Simulation summary

LiYC in F-43m, cubic by PET-OMAD-S+D3(BJ) (machine-learned potential) => G_H 24.98 GPa, E_VRH 68.65 GPa, c11 189.0 GPa, c12 41.82 GPa, c44 9.62 GPa, Poisson's ratio (Hill) 0.374
HfPdAgAl in F-43m, cubic by MACE-MPA-0 (machine-learned potential) => G_H 25.00 GPa, E_VRH 70.75 GPa, c11 149.4 GPa, c12 133.9 GPa, c44 51.82 GPa, Poisson's ratio (Hill) 0.415
PdZn7 in Fm-3m by PET-OMAD-S (machine-learned potential) => G_H 21.24 GPa, E_VRH 59.67 GPa, c11 117.6 GPa, c12 97.62 GPa, c44 35.05 GPa, Poisson's ratio (Hill) 0.405
Cu2B2STeSe2 in C2, monoclinic by optPBE-vdW => G_H 44.83 GPa, E_VRH 114.0 GPa, maximum zone-centre vibrational frequency of the computational cell 573.0 1/cm, E_mix (ref. Cu2B2SSe3 and Cu2B2STe3, both C2) 13.03 meV/atom, Poisson's ratio (Hill) 0.272, polycrystalline longitudinal sound velocity 5.148 km s⁻¹
K3LaBr6 in R-3, rhombohedral by GGA-PBEsol => G_H 4.58 GPa, E_VRH 12.28 GPa, c11 19.82 GPa, c12 11.46 GPa, c13 9.78 GPa
RbLiH2Br3Cl in P1 by GGA-PBEsol => G_H 5.43 GPa, E_VRH 14.09 GPa, maximum zone-centre vibrational frequency of the computational cell 1225 1/cm, E_mix (ref. RbLiH2Cl4 and RbLiH2Br4, both I222) 0.517 meV/atom, Poisson's ratio (Hill) 0.298, polycrystalline longitudinal sound velocity 2.510 km s⁻¹
ordered Al0.5Ga0.5Te in Cm, monoclinic by PET-MAD-S 1.6+D3(BJ) (machine-learned potential) => G_H 12.92 GPa, E_VRH 31.83 GPa, maximum zone-centre vibrational frequency of the computational cell 387.9 1/cm, E_mix (ref. GaTe and AlTe, both C2/m) -10.07 meV/atom, Poisson's ratio (Hill) 0.231
Mn2Hf2CSi2 in I4/mmm, tetragonal by PET-OMat-S (machine-learned potential) => G_H 98.65 GPa, E_VRH 247.6 GPa, c11 307.5 GPa, c12 132.5 GPa, c13 72.67 GPa, c33 345.5 GPa
ordered Mg0.6Zn0.4O in R-3m, rhombohedral by PET-OMat-S (machine-learned potential) => G_H 81.26 GPa, E_VRH 207.0 GPa, c11 288.9 GPa, c12 92.32 GPa, c13 76.83 GPa, c33 302.5 GPa
MnPt6Zn in P4/mmm, tetragonal by SevenNet-0 (machine-learned potential) => G_H 41.53 GPa, E_VRH 117.0 GPa, c11 250.0 GPa, c12 199.2 GPa, c13 194.1 GPa, c33 246.0 GPa
CsBiH in C2/m by r²SCAN => G_H 4.64 GPa, E_VRH 11.80 GPa, Poisson's ratio (Hill) 0.272, polycrystalline longitudinal sound velocity 1.709 km s⁻¹, polycrystalline transverse sound velocity 0.957 km s⁻¹
SrSnF6 in R-3m, rhombohedral by PET-MAD-S 1.6+D3(BJ) (machine-learned potential) => G_H 16.50 GPa, E_VRH 45.71 GPa, c11 87.91 GPa, c12 71.47 GPa, c13 34.36 GPa, c33 142.1 GPa
Co2PdNi2 in C2/m, monoclinic by PET-OMat-S (machine-learned potential) => G_H 81.44 GPa, E_VRH 212.1 GPa, Poisson's ratio (Hill) 0.302, polycrystalline longitudinal sound velocity 5.466 km s⁻¹, polycrystalline transverse sound velocity 2.911 km s⁻¹, θ_D^el 425.2 K
La6Sn3N2 in I4/mmm by MACE-MPA-0 (machine-learned potential) => G_H 19.31 GPa, E_VRH 50.62 GPa, c11 68.33 GPa, c12 48.65 GPa, c13 25.10 GPa, c33 70.21 GPa
HfTaGe in I4/mmm, tetragonal by MACE-MPA-0 (machine-learned potential) => G_H 60.15 GPa, E_VRH 160.6 GPa, c11 197.3 GPa, c12 175.3 GPa, c13 107.1 GPa, c33 289.4 GPa
Sr2Cr3O3S2 in Pbam by PET-OMat-S (machine-learned potential) => G_H 29.20 GPa, E_VRH 76.34 GPa, Poisson's ratio (Hill) 0.307, polycrystalline longitudinal sound velocity 4.827 km s⁻¹, polycrystalline transverse sound velocity 2.546 km s⁻¹, θ_D^el 333.9 K